Calculated properties

When Ni3S2(10-11) on a K2S3(100) substrate is calculated with r2SCAN+rVV10, the minimum distance across the interface d_min is 2.12 angstrom and the interfacial dipole shift is 0.39 eV.